- AgCu₂TaS₄ in P4̄2m, #111, temperature: 600 K: r2SCAN median mean free path of heat-carrying phonons 52 nm, median speed of heat-carrying phonons 1.9 km s⁻¹, τ_median of heat-conducting phonons 22 ps
- Mg₆Ge₂Si in Immm, #71, temperature: 300 K: r2SCAN median mean free path of heat-carrying phonons 28 nm, median speed of heat-carrying phonons 3.3 km s⁻¹, τ_median of heat-conducting phonons 8.3 ps
- ordered In₀.₅Al₀.₅P in I4̄2d, #122, temperature: 300 K: r2SCAN median mean free path of heat-carrying phonons 880 nm, median speed of heat-carrying phonons 3.1 km s⁻¹, τ_median of heat-conducting phonons 240 ps
- La₃UO₆Cl₃ in P6₃/m, #176, temperature: 600 K: r2SCAN median mean free path of heat-carrying phonons 6.4 nm, median speed of heat-carrying phonons 2.2 km s⁻¹, τ_median of heat-conducting phonons 2.8 ps
- Sn5O6 in P21/c, at 600 K: r²SCAN+rVV10 median mean free path of heat-carrying phonons 19 nm, median speed of heat-carrying phonons 1.9 km s⁻¹, τ_median of heat-conducting phonons 8.9 ps
- Al₂Se₃ in Cc, #9, temperature: 300 K: r²SCAN+rVV10 median mean free path of heat-carrying phonons 89 nm, median speed of heat-carrying phonons 2.2 km s⁻¹, τ_median of heat-conducting phonons 34 ps
- K₂Ta₄O₁₁ in R3̄c, #167, temperature: 300 K: r2SCAN median mean free path of heat-carrying phonons 5.2 nm, median speed of heat-carrying phonons 2.4 km s⁻¹, τ_median of heat-conducting phonons 2.8 ps
- BaFe(SO₄)₂ in P1̄, #2, temperature: 300 K: r²SCAN+U median mean free path of heat-carrying phonons 7.9 nm, median speed of heat-carrying phonons 2.4 km s⁻¹, τ_median of heat-conducting phonons 3.0 ps
- Cu₂O₃ in Fdd2, #43, temperature: 600 K: r2SCAN median mean free path of heat-carrying phonons 36 nm, median speed of heat-carrying phonons 3.3 km s⁻¹, τ_median of heat-conducting phonons 9.4 ps
- ErAsTe in Pnma, #62, temperature: 300 K: r2SCAN median mean free path of heat-carrying phonons 25 nm, median speed of heat-carrying phonons 2.0 km s⁻¹, τ_median of heat-conducting phonons 12 ps
- NiGeF₆ in R3̄, #148, temperature: 300 K: r²SCAN+U median mean free path of heat-carrying phonons 29 nm, median speed of heat-carrying phonons 3.3 km s⁻¹, τ_median of heat-conducting phonons 9.4 ps
- Be3Mn4Si3O12S in P-43n, at 600 K: r²SCAN+U median mean free path of heat-carrying phonons 77 nm, median speed of heat-carrying phonons 3.3 km s⁻¹, τ_median of heat-conducting phonons 16 ps